compound & space group & method & remark & result \\
\hline
monoclinic Co$_3$Cu$_3$Sn$_2$ & Pm & MACE-MPA-0 (machine-learned potential) & doubtful: it relaxed to a cell whose proportions differ from the given one's by over 8% & cell volume V 106.9 Å³; number of atoms in the cell 8 \\
triclinic GeSiSe$_4$ & P-1 & r²SCAN+rVV10 & - & conventional cell volume (12 atoms) 322.6 Å³ \\
ZrFe2Sn & Fm-3m & HSE06 hybrid DFT & - & cell volume (Z = 4) 235.2 Å³ \\
Na2Te & Fm-3m & r²SCAN+rVV10 & - & unit cell volume 378.0 Å³; number of formula units Z 4; volume per atom 31.50 Å³ \\